Task: estimate the r2SCAN+rVV10 shifted to the HSE06 gap result for triclinic Nb$_{2}$SiTe$_{4}$ (No. 2).
Answer: refractive index at long wavelengths 4.09, electronic permittivity 16.7, refractive index at 589 nm 4.34, birefringence at long wavelengths 1.081, birefringence at 589 nm 0.879 and onset of direct absorption at 1 per μm 0.65 eV